crystal, symmetry, functional, colour CIELAB (L*), colour CIELAB (a*), colour CIELAB (b*), colour CIELAB (C*)
ZnRu₂La₂, "C2/c, monoclinic", r2SCAN, 78, 0.00, -1, 1
Zn₅Co₂Y, "Immm, orthorhombic", r2SCAN, 85, 0.00, 6, 6
Sc2AsS, R-3m, r2SCAN, 60, -3, -4, 5
Sn₄AgPt₃La₂, "P4̄m2, tetragonal", r2SCAN, 76, -3, 11, 11
CuTaNbS4, P3m1, r2SCAN+rVV10, 65, 2, 0.00, 2
GaAg₂Ba, "R3̄m, rhombohedral", r2SCAN, 83, -7, 24, 25
Pd₃Ti₃GeSi₂, "P6̄2m, hexagonal", r2SCAN, 77, 1, 3, 4
Ca2Rh3PdGe4, P-4m2, r2SCAN, 80, 5, 11, 12
Rh₂Mg₃La₂, "C2/m, monoclinic", r2SCAN, 79, 0.00, 2, 2
Ga₄AgRh₅, "P4/mmm, tetragonal", r2SCAN, 76, 0.00, 0.00, 0.00
Pt₇ScCa₂Ge₃, "I4̄m2, tetragonal", r2SCAN, 80, -1, 5, 5
Ga₃Rh₄Y₂Ge, "P4̄m2, tetragonal", r2SCAN, 78, -2, 2, 3
ScNiS₂, "P3m1, trigonal", r2SCAN, 66, 2, 8, 8
TiIn₃Sc₃Se₈, "R3̄m, rhombohedral", r2SCAN+rVV10, 64, 0.00, -4, 4
Sn₃AuNi₄La₂, "P4̄m2, tetragonal", r2SCAN, 75, 5, 8, 9
Sr3Cu2Zn9, Immm, r2SCAN, 84, -1, 6, 6